First-principles data

Crystal & Symmetry & Theory & Result \\
\hline
triclinic Rb$_{2}$I$_{6}$BrCl & #2 & r²SCAN+rVV10 & unit-cell volume 426.1 Å³; number of formula units Z 1; volume per atom 42.61 Å³ \\
tetragonal GaAuBa$_{4}$ & #123 & r²SCAN+rVV10 & cell volume 252.4 Å³; number of atoms in the cell 6; volume per atom 42.06 Å³ \\
monoclinic V$_{2}$Ti$_{2}$Si$_{2}$C & #8 & MACE-MPA-0 (machine-learned potential) & unit cell volume (Z = 2) 183.1 Å³ \\
Rb4Br3Cl & Pm-3m & PET-OMAD-S (machine-learned potential) & volume of the conventional unit cell (8 atoms) 311.4 Å³ \\